Simulation summary

[r2SCAN+D3(BJ)-ATM] KNaTl2O2 (Cm, No. 8): unit cell volume = 257.3 Å³, number of atoms in the cell = 12
[DFT-LDA] GaAl3Sb4 (P-4m2, No. 115): conventional cell volume = 228.4 Å³, number of formula units Z = 1, volume per atom = 28.55 Å³
[r2SCAN meta-GGA] VRh6Ga5 (Cmmm, No. 65): unit-cell volume (Z = 2) = 326.9 Å³
[DFT (PBE)] CaB3O3(OH)5·4H2O (P21/c, No. 14): unit-cell volume (116 atoms) = 1005 Å³
[r2SCAN+rVV10] Cs2CaCuBr5 (Cmc21, No. 36): unit cell volume = 1250 Å³, number of atoms in the cell = 36, volume per atom = 34.71 Å³
[r2SCAN+rVV10] Li2CaGeO4 (I-42m, No. 121): cell volume (Z = 2) = 170.6 Å³
[DFT (PBEsol)] Hf2CuGe2PS (P4/nmm, No. 129): conventional cell volume = 221.8 Å³, number of atoms in the cell = 14
[HSE06 hybrid DFT] Ti3NbAl4 (C2/m, No. 12): volume of the conventional unit cell = 258.1 Å³, number of formula units Z = 2
[r2SCAN meta-GGA] V2WRh (P4/mmm): unit cell volume (Z = 1) = 56.06 Å³
[r2SCAN meta-GGA] AgLiIn2Te4 (I-4, No. 82): cell volume V = 538.4 Å³, number of atoms in the cell = 16
[r2SCAN meta-GGA] K2S2O7 (P1, No. 1): unit cell volume (11 atoms) = 178.6 Å³, volume per atom = 16.24 Å³
[EAM (force field)] PdNi4Ag (F-43m): unit-cell volume (Z = 4) = 310.8 Å³
[PET-OMat-S (machine-learned potential)] LaAg2Al2 (I4/mmm, No. 139): conventional cell volume (Z = 2) = 217.4 Å³, volume per atom = 21.74 Å³
[HSE06 hybrid DFT] Nb2Mo5 (I4/mmm, No. 139): unit cell volume = 224.1 Å³, number of atoms in the cell = 14
[r2SCAN+rVV10] TlAcSn2Cl8 (P-1, No. 2): unit cell volume = 327.6 Å³, number of atoms in the cell = 12, volume per atom = 27.30 Å³
[r2SCAN meta-GGA] Ca4MgTe5 (R-3m, No. 166): cell volume V (hexagonal axes, 30 atoms) = 935.7 Å³